r2SCAN+rVV10 gives LaYSiS5 (C2/c) a mass density of 3.59 g cm⁻³, a signed distance to the hull of all other phases (positive above) of 41 meV atom⁻¹ and a cohesion energy of 5.43 eV per atom.